Computed values

Ti2Rh (I4/mmm), at 300 K; r2SCAN meta-GGA; median free path (heat carriers) 33 nm; median speed (heat carriers) 2.7 km/s; median lifetime (heat carriers) 13 ps